Computed values

cubic MgLa3O (Pm-3m) by r2SCAN meta-GGA → phonon-limited resistivity at 300 K along the most conductive direction (r2SCAN, with any spin-orbit correction) 26.01 μΩ cm